- Ge, 2D form: LDA mean in-plane stiffness (2D Young's modulus) 52.92 N/m